First-principles data

r2SCAN+rVV10 run on LiBaPt (P4/nmm) finished: total magnetic moment = 0.00 μB/formula unit
SOGGA run on Mn2Pt6Ni (Fmmm) (remark: not the ground state) finished: magnetic moment per formula unit = 8.30 μB
r2SCAN meta-GGA run on CsFeO2 (I-42d) finished: magnetic moment = 0.00 μB/formula unit
r2SCAN meta-GGA run on Mn3NbZn8 (P3m1) (remark: another spin order may be lower) finished: net magnetic moment = 9.45 μB per formula unit